When PtAg2Br5 [Cmcm] is calculated with r²SCAN+rVV10, the N(EF) is 0.061 per eV per atom.

We ran DFT (r2SCAN) on Ag2Pt3Ni [P-3m1] and found that its N(EF) is 0.56 per eV per atom.

We ran DFT (r2SCAN) on Pt4Sr2Si2As [I-4m2] and found that its N(EF) is 0.33 per eV per atom.

We ran DFT (r2SCAN) on Al3Ga2Y2 [C2/m] and found that its N(EF) is 0.40 per eV per atom.

When AuNi4S8 [F-43m] is calculated with DFT (r2SCAN), the N(EF) is 0.46 per eV per atom.

We ran DFT (r2SCAN) on Y2ZnGe3 [Pnma] and found that its N(EF) is 0.17 per eV per atom.

When GaCrNb [Amm2] is calculated with DFT (r2SCAN), the N(EF) is 0.65 per eV per atom.

We ran DFT (r2SCAN) on ZnPd3Ti [C2/c] and found that its N(EF) is 0.45 per eV per atom.

We ran DFT (r2SCAN) on Ga3CuTi5 [P63/mcm] and found that its N(EF) is 0.73 per eV per atom.

We ran DFT (r2SCAN) on TiMoB4 [Immm] and found that its N(EF) is 0.30 per eV per atom.

When Fe5MoHf6 [Cmmm] is calculated with DFT (r2SCAN), the N(EF) is 0.60 per eV per atom.

When Sn4ZnAg3Sr2 [P-4m2] is calculated with DFT (r2SCAN), the N(EF) is 0.34 per eV per atom.

We ran DFT (r2SCAN) on Zn12AgPd3 [P4/mmm] and found that its N(EF) is 0.28 per eV per atom.

When Rh2YGe [I4/mmm] is calculated with DFT (r2SCAN), the N(EF) is 0.27 per eV per atom.

When NiSi [Pmmn] is calculated with DFT (r2SCAN), the N(EF) is 0.25 per eV per atom.

When W2Ta8Ti [C2/m] is calculated with DFT (r2SCAN), the N(EF) is 1.03 per eV per atom.